Formula  Symmetry  Method  Result
InGaAl4N6  P3m1  PET-OMat-S (machine-learned potential)  volume of the unit cell (Z = 1) 139.9 Å³
Cu3O4  Fd-3m  PBEsol  conventional cell volume (56 atoms) 551.0 Å³